First-principles data

Crystal & Space group & Method & Occupation n_3d per Cr atom & Mean energy of the filled chromium 3d states measured from the Fermi level [eV] & Occupation n_2p per N atom & Mean energy of the filled nitrogen 2p states measured from the Fermi level [eV] \\
\hline
Cr5N6 & P63/mcm & r2SCAN & 4.4 & -3.29 & 4.0 & -4.79 \\